{"formula": "La3Rh4Ge4", "sg": "Immm, orthorhombic", "xc": "GGA-PBEsol", "net spin moment [μB per atom]": 0.00}
{"formula": "C10H15N3O5", "sg": "P2_1, monoclinic", "xc": "HSE", "calculated smallest direct gap [eV]": 4.89, "calculated band-gap energy (incl. SOC) [eV]": 4.73}
{"formula": "Y6IrO12", "sg": "R-3, rhombohedral", "xc": "r²SCAN", "single-axis rms displacement u_rms (Y, 298 K) [angstrom]": 0.066, "single-axis rms displacement u_rms (Ir, 298 K) [angstrom]": 0.053, "single-axis rms displacement u_rms (O, 298 K) [angstrom]": 0.079}
{"formula": "NH4Br phase III", "lab value": "NH4Br (solid, Pm-3m): density = 2.43 g/cm³ (298 K)", "xc": "r²SCAN+rVV10", "hull distance [meV per atom]": 0.0, "E_coh per atom [eV per atom]": 3.20, "mass per unit volume [g/cm³]": 2.52}
{"formula": "Ir3Si", "sg": "I4/mcm, tetragonal", "case": "under biaxial strain of +3% in the (001) plane", "xc": "r²SCAN", "electronic DOS in a window of about ±0.2 eV centered on the Fermi energy [states/eV per atom]": 0.708, "energy relative to the unstrained structure [meV per atom]": 33.89, "average in-plane stress (tensile positive) [GPa]": 11.85}
{"formula": "Ta3WMo2", "sg": "P4/mmm, tetragonal", "xc": "HISS", "calculated band gap [eV]": 0.00}
{"formula": "Y2RhGa3", "sg": "Cm, monoclinic", "xc": "r²SCAN", "B0 [GPa]": 93}
{"formula": "Ag2HgGeTe3S", "sg": "Cm, monoclinic", "xc": "r²SCAN + spin-orbit coupling", "remark": "The undoped crystal's own electrons and holes change the coefficient by 10 μV/K or more up to 10¹⁹ per cm³ at 600 K and up to 10²⁰ at 900 K, and the second set's often at heavier doping and lower temperature too. Those values, of which some even have their sign reversed, hang on the gap, and on giving electrons and holes the same relaxation time. r2SCAN usually makes a gap too narrow. HSE06 gives these bands a gap of 0.62 eV", "undoped σ/τ along the least conducting axis at 300 K [×10¹⁸ per Ω m s]": 0.0028, "undoped σ/τ along the least conducting axis at 600 K [×10¹⁸ per Ω m s]": 0.16, "undoped σ/τ along the least conducting axis at 900 K [×10¹⁸ per Ω m s]": 0.85}